Computed values

Q: What does r2SCAN meta-GGA give for Ti4Fe7Ge6 (Im-3m)?
A: The colour CIELAB (L*) is 76, the colour CIELAB (a*) is 1, the colour CIELAB (b*) is 1 and the colour CIELAB (C*) is 2.

Q: What does HSE06 hybrid DFT give for CdSiN2 (I-42d)?
A: The lowest optical phonon at the zone centre (negative if imaginary) is 130.3 cm⁻¹.

Task: estimate the r2SCAN meta-GGA result for BaCaPd2O6 (Amm2).
Answer: volume 12 Å³/atom

Q: What does r2SCAN meta-GGA give for a (010)-oriented ZnSe2O5 surface (C2/c) (terminated by 2 O, with ZnO beneath)?
A: The outer atoms move out from slab middle (O) is 0.08 Å.

Q: What does r2SCAN meta-GGA give for NbV2Ru (Fm-3m)?
A: The unscreened plasma energy of free electrons is 6.11 eV, the lowest plasmon is 10.90 eV, the plasmonic quality −ε1/ε2 at 633 nm is 0.16, the sunlight absorbed by an opaque piece is 30 %, the daylight through a 10 nm film is 11 % and the mean interband ε2 from 800 to 2500 nm is 69.

Q: What does r2SCAN meta-GGA give for Mg6HfS8 (Fm-3m) (at 600 K)?
A: The frequency below which heat is carried in 100 nm grains (50%) is 105 cm-1 and the frequency below which heat is carried in 100 nm grains (90%) is 253 cm-1.

Q: What does r2SCAN meta-GGA give for CsZn4(BO3)3 (P2/c)?
A: The rms displacement along one axis at 0 K (Cs) is 0.046 Å, the rms displacement along one axis at 0 K (Zn) is 0.044 Å, the rms displacement along one axis at 0 K (B) is 0.055 Å and the rms displacement along one axis at 0 K (O) is 0.062 Å.

Task: estimate the r2SCAN meta-GGA result for a (11-20)-oriented CoPt3 surface (R-3m) (5.4 Å film).
Answer: surface energy 2.1 J/m2